Simulation summary

crystal; space group; method; result
Co5FeNi6; #71; GGA-PBEsol; "volume of the conventional unit cell (24 atoms) 251.4 Å³; volume per atom 10.48 Å³"
BaMg; #227; GGA-PBEsol; "unit cell volume 549.9 Å³; number of formula units Z 8"
AgMnPt; #107; DFT-LDA; "unit cell volume 88.21 Å³; number of atoms in the cell 6"
CoPW; #62; r2SCAN meta-GGA; "unit cell volume 143.5 Å³; number of atoms in the cell 12"
La3Sn; Pm-3n; r2SCAN+rVV10; unit cell volume (Z = 2) 263.6 Å³
CsCuF4; I4/mcm; r2SCAN meta-GGA; "volume of the conventional unit cell (24 atoms) 471.8 Å³; volume per atom 19.66 Å³"
CuDyO8W2; #13; r2SCAN meta-GGA; volume of the unit cell (Z = 2) 291.1 Å³
Hg2La; #191; r2SCAN meta-GGA; "volume of the unit cell 79.62 Å³; number of formula units Z 1; volume per atom 26.54 Å³"
TaNbSi2; R-3m; GGA-PBEsol; "unit cell volume (hexagonal axes) 199.0 Å³; number of formula units Z 3"
HNb2; #21; vdW-DF-cx; "cell volume V 76.82 Å³; number of atoms in the cell 6; volume per atom 12.80 Å³"
Ni2GaAl2; P3m1; PET-MAD-S 1.6 (machine-learned potential); "volume of the unit cell 67.35 Å³; number of formula units Z 1"
Co4Ga3Ge; #123; r2SCAN meta-GGA; "volume of the conventional unit cell 93.84 Å³; number of formula units Z 1; volume per atom 11.73 Å³"
GeIr3La2; #166; r2SCAN meta-GGA; "conventional cell volume (hexagonal axes, 18 atoms) 344.3 Å³; volume per atom 19.13 Å³"
CuF8Mn2Na; #3; r2SCAN meta-GGA; unit cell volume (12 atoms) 145.9 Å³
GeInSb2; #166; LAK; "conventional cell volume (hexagonal axes) 336.9 Å³; number of formula units Z 3; volume per atom 28.07 Å³"
wurtzite ZnO; P63mc; PBE+U; "volume of the conventional unit cell 49.34 Å³; number of atoms in the cell 4; volume per atom 12.34 Å³"
Ga2Se2S; Imm2; rev-vdW-DF2; "cell volume V 241.0 Å³; number of atoms in the cell 10"
AuBiS2; #1; r2SCAN+rVV10; "unit-cell volume 198.0 Å³; number of atoms in the cell 8"
AsLi2S4Tl; #121; PET-MAD-S 1.6 (machine-learned potential); "volume of the conventional unit cell 363.3 Å³; number of atoms in the cell 16; volume per atom 22.71 Å³"
TlCl; Pm-3m; DFT-LDA; cell volume V (Z = 1) 50.40 Å³
indium monotelluride; #187; r2SCAN+D3(BJ); volume of the unit cell (Z = 4) 287.6 Å³
AgTaO3; R3c; HSEsol; unit-cell volume (hexagonal axes, Z = 6) 354.6 Å³
rock-salt SrS; Fm-3m; LAK; "volume of the unit cell (Z = 4) 224.4 Å³; volume per atom 28.04 Å³"
CaInLaLi; #129; r2SCAN meta-GGA; "unit cell volume (8 atoms) 237.7 Å³; volume per atom 29.71 Å³"
N4Y3Zr; #65; r2SCAN meta-GGA; unit cell volume (Z = 2) 221.3 Å³
AsLa2Te; #160; GGA-PBEsol; "volume of the conventional unit cell (hexagonal axes) 369.3 Å³; number of formula units Z 3"
Cd3Hg3S2Se4; #1; Stillinger-Weber (force field); unit cell volume (Z = 1) 322.9 Å³
Co5Pd2Pt2; #12; EAM (force field); unit cell volume (Z = 2) 229.8 Å³
CoNiPd2; #8; EAM (force field); "volume of the conventional unit cell 105.1 Å³; number of formula units Z 2; volume per atom 13.14 Å³"
Pd3Al; Pm-3m; GGA-PBEsol; "unit cell volume 57.03 Å³; number of formula units Z 1"
BaSrCaWO6; I-4; GGA-PBEsol; unit cell volume (20 atoms) 283.3 Å³
Au4Bi4O4SSe3; #44; r2SCAN meta-GGA; "unit cell volume 619.7 Å³; number of atoms in the cell 32"